Simulation summary

crystal & symmetry & system & method & remark & result \\
\hline
WMn2Al & P4/mmm & - & DFT (PBEsol) & - & ΔE_f -0.19 eV per atom \\
Nb3Pt2N & No. 213 & - & r2SCAN meta-GGA & - & G-modulus 102 GPa; Young's modulus (Y) 272 GPa; Poisson's ratio 0.33; mass density 13.1 g/cc; B 269 GPa; A^U 0.06 \\
Pt2SbAs & No. 156 & - & r2SCAN meta-GGA & - & Pt 5d partial density of states at the Fermi level per eV per Pt atom 0.21; Sb 5s partial density of states at the Fermi level per eV per Sb atom 0.040; Sb 5p partial density of states at the Fermi level per eV per Sb atom 0.42; As 4s partial density of states at the Fermi level per eV per As atom 0.050; As 4p partial density of states at the Fermi level per eV per As atom 0.38 \\
CuScZrS4 & Imma & - & r2SCAN + spin-orbit coupling & The undoped crystal's own electrons and holes change the coefficient by 10 μV/K or more up to 10¹⁹ per cm³ at 300 K, up to 10²⁰ at 600 K and up to 10²⁰ at 900 K, and the second set's often at heavier doping and lower temperature too. Those values, of which some even have their sign reversed, hang on the gap, and on giving electrons and holes the same relaxation time. r2SCAN usually makes a gap too narrow. HSE06 gives these bands a gap of 0.74 eV & undoped c-axis Seebeck coefficient at 300 K -71 μV K⁻¹; undoped c-axis Seebeck coefficient at 600 K -6 μV K⁻¹; undoped c-axis Seebeck coefficient at 900 K 20 μV K⁻¹ \\
Tl2AlCr2Te6 & No. 12 & - & r2SCAN+rVV10 & - & occupation n_6s per Tl atom 1.8; centroid of the occupied Tl 6s PDOS (E_F = 0) -5.12 eV; occupation n_6p per Tl atom 1.2; occupation n_3p per Al atom 1.9; occupation n_3d per Cr atom 4.8; centroid of the occupied Cr 3d PDOS (E_F = 0) -1.97 eV \\
Si0.0625Ge0.9375/Si0.28125Ge0.71875 on Si0.375Ge0.625(001) & - & - & HSE06 + spin-orbit coupling & - & conduction band offset ΔE_c (positive if lower in Si0.0625Ge0.9375) -0.0693 eV; valence band offset ΔE_v (positive if lower in Si0.28125Ge0.71875) 0.228 eV; calculated band gap E_g of Si0.0625Ge0.9375 0.769 eV; calculated band gap E_g of Si0.28125Ge0.71875 0.928 eV \\
C14H12CoN8 & No. 2 & - & r2SCAN+rVV10 shifted to the HSE06 gap & - & threshold energy for direct absorption of 1 per micrometer 3.10 eV; calculated blueshift of the absorption onset from the bandgap 0.16 eV; threshold energy for direct absorption of 10 per micrometer 3.98 eV; optical absorption coefficient for vertical transitions at a wavelength of 589 nm 0.00 per μm; η_max of an ideal 0.5 μm thick solar cell (direct transitions only) 2.8 % \\
Sr3AgHBrF3 & Pmmn & - & r2SCAN meta-GGA & - & incompressibility 41 GPa \\
W(110)/baddeleyite-type HfO2(−111) interface & - & - & r2SCAN+rVV10 & this method failed a lab check: a work of adhesion's change between two substrates & W_sep 1.93 J m⁻²; W_ad (capped at 2γ_metal) 1.93 J m⁻²; θ_c 120 deg \\
Ba3Au2Al3 & No. 63 & - & r2SCAN meta-GGA & - & L* value 71; a* coordinate in CIELAB color space 3; CIELAB b* (+ yellow, − blue) -5; CIELAB chroma 6 \\
aluminum sulfide (Al2S3) & No. 9 & at a temperature of 600 K & r2SCAN meta-GGA & - & κ_ph ∥ a 6.1 W/m·K; κ_L,b 4.8 W/m·K; c-axis lattice thermal conductivity 6.2 W/m·K \\
Sr6Rh2Pd & P-31m & - & r2SCAN meta-GGA & - & unscreened free-carrier plasma energy ħω_p 2.61 eV; lowest of the three principal unscreened plasma energies 2.29 eV; ħω of the lowest plasmon 5.39 eV; plasmonic FOM (−Re ε/Im ε) at 633 nm 0.45; solar absorptivity of the opaque material 47 %; visible light transmission (VLT) through a 10 nm film 46 % \\
Ca2Ag2MnNi7 & No. 6 & - & r2SCAN+rVV10 & - & calculated band gap 0.00 eV \\
Hf2Zr2TaS10 & P-3m1 & neutral H interstitial, 45-atom cell & HSE06+D3(BJ) & - & DOS near E_F (about ±0.4 eV) 0.257 states/eV per atom \\
InGaN2 & No. 5 & - & r2SCAN meta-GGA & - & G-modulus 77 GPa; Young's modulus (Y) 200 GPa \\
Ba2YRuO6 & Fm-3m & - & r2SCAN meta-GGA & - & incompressibility 149 GPa \\